[r2SCAN meta-GGA] YPt₃B (yttrium platinum boride) (P4mm, no. 99), (100) face, YPt termination above Pt₂B and, on the other side, Pt₂B termination above YPt: mean specific surface energy = 1.91 J m-2, mean direction-averaged surface stress (tensile positive) = 2.5 N/m
[r2SCAN meta-GGA] NiCu intermetallic (P6₃/mmc, no. 194), (0001) face, Ni termination above Cu and, on the other side, Cu termination above Ni: mean specific surface energy = 1.84 J m-2, mean direction-averaged surface stress (tensile positive) = 2.1 N/m
[r2SCAN meta-GGA] MnRu intermetallic (Pm3̄m, no. 221), (100) face, Mn termination above Ru and, on the other side, Ru termination above Mn: mean specific surface energy = 2.46 J m-2, mean direction-averaged surface stress (tensile positive) = 1.9 N/m
[r2SCAN meta-GGA] MgAgAs-type ErPtSb (311) surface, a half layer of Er termination above Pt and, on the other side, a half layer of Er termination above Sb: mean specific surface energy = 1.46 J m-2, mean direction-averaged surface stress (tensile positive) = 0.4 N/m
[r²SCAN+rVV10] BiSe₂ (bismuth selenide) (C2/m, no. 12), (001) face, Se termination above Bi: mean specific surface energy = 0.26 J m-2, mean direction-averaged surface stress (tensile positive) = 0.4 N/m
[r2SCAN meta-GGA] CaPtSi3 (I4mm), (001) surface, ending in Ca over Si and, on the other side, ending in Pt over 2 Si: mean specific surface energy = 1.42 J m-2, mean direction-averaged surface stress (tensile positive) = -0.2 N/m
[r2SCAN meta-GGA] Nb₉Ni₄Ge (niobium nickel germanide) (I4/mcm, no. 140), (100) face, a half layer of Ni termination above Nb: mean specific surface energy = 2.73 J m-2, mean direction-averaged surface stress (tensile positive) = 1.6 N/m
[r2SCAN meta-GGA] Ca₆In₂O (calcium indium oxide) (Fm3̄m, no. 225), (110) face, 2 Ca termination above 2 Ca and, on the other side, Ca₂In₂O termination above 2 Ca: mean specific surface energy = 0.80 J m-2, mean direction-averaged surface stress (tensile positive) = 0.3 N/m
[r2SCAN meta-GGA] Hf₂Ta₂Al₃ intermetallic (P6/mmm, no. 191), (101̄0) face, a half layer of Hf termination above 2 Al and, on the other side, a half layer of Hf termination above Ta₂Al: mean specific surface energy = 2.26 J m-2, mean direction-averaged surface stress (tensile positive) = 2.5 N/m
[r2SCAN meta-GGA] MnNi₄Ga₃ intermetallic (R3̄m, no. 166), (101̄1) face, a half layer of Ga termination above Ni, Ga, Ni and Ga and, on the other side, a half layer of Ga termination above Ni and Mn: mean specific surface energy = 1.86 J m-2, mean direction-averaged surface stress (tensile positive) = 2.4 N/m
[r2SCAN meta-GGA] BeZnSn₂As₄ (beryllium zinc tin arsenide) (I4̄2m, no. 121), (110) face, a half layer of As termination above 2 Sn and, on the other side, a half layer of As termination above BeZnAs₂: mean specific surface energy = 0.93 J m-2, mean direction-averaged surface stress (tensile positive) = 0.9 N/m
[r2SCAN meta-GGA] TiV2C (Cmcm), (001) surface, ending in V over V and, on the other side, ending in TiC over V: mean specific surface energy = 2.87 J m-2, mean direction-averaged surface stress (tensile positive) = 3.4 N/m
[r²SCAN+rVV10] NbSe₃ (niobium selenide) (P2₁/m, no. 11), (001) face, Se termination above 2 Se and Nb and, on the other side, Se termination above Se and Se: mean specific surface energy = 0.38 J m-2, mean direction-averaged surface stress (tensile positive) = 0.3 N/m
[r²SCAN+rVV10] AgMo₆Te₆ (silver molybdenum telluride) (C2/m, no. 12), (101̄) face, Te termination above Te, Ag and Mo and, on the other side, Te termination above Te and Mo: mean specific surface energy = 0.33 J m-2, mean direction-averaged surface stress (tensile positive) = 0.0 N/m
[r²SCAN+rVV10] Ga₂MgSe₃Te (001) surface (P1, no. 1), a half layer of Te termination above Se and, on the other side, a half layer of Te termination above Ga: mean specific surface energy = 0.86 J m-2, mean direction-averaged surface stress (tensile positive) = 0.5 N/m
[r2SCAN meta-GGA] NiPt₃ intermetallic (Cmmm, no. 65), (001) face, NiPt termination above 2 Pt and, on the other side, 2 Pt termination above NiPt: mean specific surface energy = 2.18 J m-2, mean direction-averaged surface stress (tensile positive) = 2.0 N/m
[r2SCAN meta-GGA] MnCu₇ intermetallic (Fm3̄m, no. 225), (100) face, 4 Cu termination above MnCu₃ and, on the other side, MnCu₃ termination above 4 Cu: mean specific surface energy = 1.66 J m-2, mean direction-averaged surface stress (tensile positive) = 1.3 N/m
[r2SCAN meta-GGA] MnN (manganese nitride) (F4̄3m, no. 216), (111) face, N termination above Mn and, on the other side, Mn termination above N: mean specific surface energy = 1.23 J m-2, mean direction-averaged surface stress (tensile positive) = -2.5 N/m